Calculated properties

formula & space group & method & result \\
\hline
Nb$_5$Mo & #65 & r2SCAN & unit-cell volume (Z = 2) 210.6 Å³ \\
BaSr$_3$Au$_4$Sn$_2$ & #5 & r2SCAN & volume of the unit cell 565.1 Å³; number of formula units Z 2 \\
Ag$_2$MnGeS$_4$ & #82 & HISS & cell volume (16 atoms) 357.6 Å³ \\
Rb$_2$PbCd$_2$Se$_4$ & #12 & MACE-MPA-0 (machine-learned potential) & volume of the unit cell 591.5 Å³; number of atoms in the cell 18 \\
Mg$_4$Au$_3$Pb & #166 & PET-OMAD-S (machine-learned potential) & volume of the unit cell (hexagonal axes, Z = 3) 455.4 Å³ \\
AuNi$_3$Sn$_4$ & #51 & vdW-DF-cx & unit cell volume 296.4 Å³; number of formula units Z 2 \\
NiSi2 & Fm-3m & PET-OMAD-S (machine-learned potential) & cell volume V (12 atoms) 157.0 Å³; volume per atom 13.08 Å³ \\
TaPtBe & #62 & r2SCAN & cell volume (12 atoms) 161.6 Å³; volume per atom 13.47 Å³ \\
Ra(PF$_6$)$_2$ & #2 & r2SCAN+rVV10 & unit cell volume 396.3 Å³; number of atoms in the cell 30 \\
ordered Hf$_{0.5}$Zr$_{0.5}$N & #129 & SevenNet-0 (machine-learned potential) & conventional cell volume 96.01 Å³; number of atoms in the cell 8 \\
Mo$_4$Al$_3$SiGe$_4$ & #44 & r2SCAN+rVV10 & cell volume (24 atoms) 352.5 Å³ \\
RbFeCl3 & Imm2 & PBE & cell volume (Z = 8) 1066 Å³ \\
BaMg$_2$Cd$_3$ & #123 & r2SCAN+rVV10 & volume of the unit cell 150.6 Å³; number of formula units Z 1 \\
TlCuO & #139 & r2SCAN+U & cell volume V 451.9 Å³; number of atoms in the cell 24 \\
A15 Mo3Ga & Pm-3n & r2SCAN & unit cell volume 120.6 Å³; number of formula units Z 2; volume per atom 15.07 Å³ \\
potassium hexafluoroiodate(V) & #166 & PET-MAD-S 1.6 (machine-learned potential) & volume of the unit cell (hexagonal axes, Z = 3) 420.7 Å³ \\
δ-molybdenum monocarbide & - & LDA & unit cell volume 80.38 Å³; number of formula units Z 4 \\
L12 Pd$_3$Au & #221 & EAM (force field) & cell volume (4 atoms) 61.09 Å³ \\
TiHf2B6 & P6/mmm & PBEsol & cell volume V 83.94 Å³; number of atoms in the cell 9; volume per atom 9.326 Å³ \\
Tl$_2$(HF$_2$)F & #71 & r2SCAN+rVV10 & conventional cell volume 431.8 Å³; number of atoms in the cell 24 \\
Cu15Mg8MnO32 & C2/m & r2SCAN+U & conventional cell volume 1248 Å³; number of formula units Z 2 \\
skutterudite cobalt triantimonide & - & r2SCAN & unit cell volume 742.7 Å³; number of atoms in the cell 32 \\
FeTi$_2$S$_4$ & #12 & PBEsol & cell volume (Z = 2) 205.2 Å³ \\
Rb$_2$AgAuTe$_2$ & #187 & LAK & volume of the unit cell 214.7 Å³; number of atoms in the cell 6 \\
YCuSi$_2$ & #63 & r2SCAN & conventional cell volume (16 atoms) 269.3 Å³; volume per atom 16.83 Å³ \\
Er(OH)Se & #62 & r2SCAN+rVV10 & volume of the unit cell (16 atoms) 252.0 Å³ \\
Al$_2$S$_2$Se & #44 & r2SCAN & volume of the conventional unit cell (10 atoms) 228.3 Å³ \\
Ti$_2$Co$_2$NiAl & #10 & PBEsol & conventional cell volume 74.51 Å³; number of formula units Z 1 \\
NbTi3Si4 & Pm & PBEsol & unit cell volume 117.1 Å³; number of atoms in the cell 8; volume per atom 14.64 Å³ \\
CsLuZnTe3 & Cmcm & r2SCAN+rVV10 & unit-cell volume (24 atoms) 832.3 Å³ \\
HgSrN & #131 & PET-MAD-S 1.6 (machine-learned potential) & volume of the unit cell 128.9 Å³; number of atoms in the cell 6 \\
In$_3$Bi$_2$ & #12 & HSE06 & unit cell volume 327.0 Å³; number of atoms in the cell 10 \\